DFT results

| Formula | Symmetry | Method | Volume of the unit cell (Z = 2) [Å³] |
|---|---|---|---|
| tetragonal Fe$_{3}$Ni$_{2}$ | P4/mmm, tetragonal | DFT-PBE | 113.9 |